HSE12s predicts that Hf2VAu [P4/mmm] has a unit cell volume (Z = 1) of 74.62 Å³. r2SCAN gives InGa₃N₄ [P-43m] a cell volume of 98.80 Å³ and a number of formula units Z of 1. r2SCAN gives Cs₈Ta₇SbF₄₈ [R-3] a volume of the conventional unit cell (hexagonal axes) of 3485 Å³ and a number of formula units Z of 3. PET-OMat-S (machine-learned potential) predicts that V [Fm-3m] has a unit-cell volume (4 atoms) of 55.50 Å³ and a volume per atom of 13.88 Å³. r2SCAN predicts that B2 LuZn [Pm-3m] has a cell volume (2 atoms) of 41.42 Å³. r2SCAN predicts that HfTiZn₃ [Cmcm] has a cell volume V of 324.2 Å³ and a number of formula units Z of 4. r2SCAN gives orthorhombic Zr₃N₄ a unit cell volume of 347.8 Å³ and a number of formula units Z of 4. r2SCAN gives LaC2 [Cmcm] a cell volume V (Z = 4) of 174.6 Å³. r2SCAN predicts that BaMg₄Si₃ [P4/mmm] has a volume of the conventional unit cell of 183.4 Å³ and a number of formula units Z of 1. LDA predicts that NbIr2 [C2/m] has a cell volume (12 atoms) of 177.9 Å³. r²SCAN+rVV10 gives C17H13NO4 [P21] a volume of the conventional unit cell (Z = 2) of 655.9 Å³. r2SCAN predicts that V₂IrGe [P2₁/m] has a conventional cell volume of 110.3 Å³, a number of formula units Z of 2 and a volume per atom of 13.79 Å³. r2SCAN gives Sc6N [P-31m] a unit cell volume of 148.6 Å³ and a number of formula units Z of 1. r2SCAN gives ZrTiV4N2 [Imma] a unit-cell volume (32 atoms) of 397.4 Å³. PBE predicts that NbTaCSi [R3m] has a volume of the unit cell (hexagonal axes, Z = 3) of 170.7 Å³. PET-OMat-S (machine-learned potential) predicts that Ti₃Co₃Pt₂Al₂ [C2/m] has a cell volume V of 278.6 Å³ and a number of atoms in the cell of 20.